Computed values

PET-OMat-S (machine-learned potential) gives cobalt monosilicide (P6<sub>3</sub>/mmc) a volume of the unit cell of 49.81 Å³, a number of atoms in the cell of 4 and a volume per atom of 12.45 Å³. DFT-HSE06 predicts that A15 Mo3Pt (Pm-3n) has a volume of the unit cell (8 atoms) of 121.8 Å³.